Within r2SCAN+rVV10, Ni3PtTe8 in C2/m, monoclinic is found to have a C_abs/V of a small sphere in water (400–700 nm) of 19 μm²/μm³ and a C_abs/V of a small sphere in water (700–1350 nm) of 4.1 μm²/μm³.

Within r2SCAN meta-GGA, La2MgSnC in P4/mmm, tetragonal is found to have a C_abs/V of a small sphere in water (400–700 nm) of 14 μm²/μm³ and a C_abs/V of a small sphere in water (700–1350 nm) of 5.1 μm²/μm³.

Within r2SCAN meta-GGA, La2Pt3Zn6 in P-62m, hexagonal is found to have a C_abs/V of a small sphere in water (400–700 nm) of 20 μm²/μm³ and a C_abs/V of a small sphere in water (700–1350 nm) of 4.1 μm²/μm³.

Within r2SCAN meta-GGA, Sc3Nb2C4 in C2/m, monoclinic is found to have a C_abs/V of a small sphere in water (400–700 nm) of 15 μm²/μm³ and a C_abs/V of a small sphere in water (700–1350 nm) of 6.6 μm²/μm³.

Ca2SnP in Cmcm, orthorhombic was studied in r2SCAN+rVV10, where its C_abs/V of a small sphere in water (400–700 nm) equals 20 μm²/μm³ and its C_abs/V of a small sphere in water (700–1350 nm) equals 9.0 μm²/μm³.

ScRh2Si3 in I4/mmm, tetragonal was studied in r2SCAN meta-GGA, where its C_abs/V of a small sphere in water (400–700 nm) equals 16 μm²/μm³ and its C_abs/V of a small sphere in water (700–1350 nm) equals 5.3 μm²/μm³.

La2AuZn2 in C2/m, monoclinic was studied in r2SCAN meta-GGA, where its C_abs/V of a small sphere in water (400–700 nm) equals 25 μm²/μm³ and its C_abs/V of a small sphere in water (700–1350 nm) equals 4.9 μm²/μm³.

Within r2SCAN+rVV10, CuNb2S6 in C2/m, monoclinic is found to have a C_abs/V of a small sphere in water (400–700 nm) of 12 μm²/μm³ and a C_abs/V of a small sphere in water (700–1350 nm) of 5.4 μm²/μm³.

Within r2SCAN meta-GGA, GdGa2 in P6/mmm, hexagonal is found to have a C_abs/V of a small sphere in water (400–700 nm) of 14 μm²/μm³ and a C_abs/V of a small sphere in water (700–1350 nm) of 5.9 μm²/μm³.

Within r2SCAN meta-GGA, Nb6Mo5Rh in Immm is found to have a C_abs/V of a small sphere in water (400–700 nm) of 11 μm²/μm³ and a C_abs/V of a small sphere in water (700–1350 nm) of 3.2 μm²/μm³.

Hf3PtAu2Zn3 in P-62m, hexagonal was studied in r2SCAN meta-GGA, where its C_abs/V of a small sphere in water (400–700 nm) equals 16 μm²/μm³ and its C_abs/V of a small sphere in water (700–1350 nm) equals 5.7 μm²/μm³.

ScFe2Al4 in I4/mmm, tetragonal was studied in r2SCAN meta-GGA, where its C_abs/V of a small sphere in water (400–700 nm) equals 12 μm²/μm³ and its C_abs/V of a small sphere in water (700–1350 nm) equals 5.1 μm²/μm³.